Computed values

Q: What does r²SCAN+D4 give for titanium nitride fluoride (TiNF) (space group #166)?
A: The cell volume V (hexagonal axes, Z = 6) is 239.9 Å³.

Task: estimate the r²SCAN result for Nd3MnSi5 (space group #189).
Answer: conventional cell volume (9 atoms) 186.3 Å³

Task: estimate the r²SCAN result for Li2FeGaO4 (space group #121).
Answer: unit cell volume 172.0 Å³, number of formula units Z 2 and volume per atom 10.75 Å³

Q: What does r²SCAN give for Ga3Sn5 (space group P4/mmm)?
A: The unit-cell volume is 192.4 Å³ and the number of atoms in the cell is 8.

Task: estimate the r²SCAN+rVV10 result for Si18S35 (space group #1).
Answer: unit cell volume 1155 Å³ and number of atoms in the cell 53

Q: What does HSE06 give for CsCuAu2S2 (space group #12)?
A: The unit cell volume is 377.8 Å³ and the number of formula units Z is 2.

Q: What does r²SCAN give for Ta4C3 (space group #221)?
A: The unit cell volume (7 atoms) is 86.66 Å³ and the volume per atom is 12.38 Å³.

Task: estimate the r²SCAN result for Y2AsBi (space group P4/mmm).
Answer: unit cell volume 112.8 Å³ and number of formula units Z 1

Q: What does SOGGA11 give for Sr2TlGa3P4 (space group Cm)?
A: The unit cell volume is 485.6 Å³ and the number of atoms in the cell is 20.

Q: What does PET-OMat-S (machine-learned potential) give for Cu2RhNiAl4 (space group Pmm2)?
A: The volume of the conventional unit cell is 104.3 Å³ and the number of formula units Z is 1.

Q: What does vdW-DF-cx give for delafossite copper indium oxide (space group #166)?
A: The unit-cell volume (hexagonal axes, 12 atoms) is 168.4 Å³.

Task: estimate the HSE06 result for MgMnTi2O6 (space group #146).
Answer: volume of the conventional unit cell (hexagonal axes, 30 atoms) 314.7 Å³

Q: What does r²SCAN give for epsilon-TiH2 (space group I4/mmm)?
A: The volume of the unit cell (6 atoms) is 42.73 Å³ and the volume per atom is 7.122 Å³.

Q: What does r²SCAN+rVV10 give for GdO(NO2) (space group #67)?
A: The volume of the conventional unit cell (20 atoms) is 275.8 Å³.

Task: estimate the LDA result for ordered Al0.75In0.25Sb (space group #215).
Answer: cell volume V (8 atoms) 236.9 Å³ and volume per atom 29.61 Å³

Q: What does r²SCAN give for eta-Hf3N2?
A: The unit-cell volume (hexagonal axes, 15 atoms) is 207.9 Å³ and the volume per atom is 13.86 Å³.